First-principles data

compound	space group	functional	result
Ta4 W1	R-3m	PBEsol	cell volume (hexagonal axes, Z = 3) 257.9 Å³
ferroelectric LiNbO3	-	MACE-MPA-0 (machine-learned potential)	cell volume (hexagonal axes) 335.5 Å³; number of atoms in the cell 30
C6 Hf1 Si2 Ti3	P3m1	PET-OMat-S (machine-learned potential)	cell volume 153.8 Å³; number of formula units Z 1
MgAgCu2	P4/mmm	TM	cell volume (Z = 1) 56.60 Å³; volume per atom 14.15 Å³